Formula	Symmetry	Functional	Remark	net magnetic moment per f.u. [μ_B]
AgVOSe	Pmm2	r2SCAN	another spin order may be lower	1.97